Compound & Symmetry & Theory & Average volume per atom [A^3/atom] \\
\hline
Cu$_{2}$AgTlF$_{8}$ & No. 97 & DFT (r2SCAN) & 12.8 \\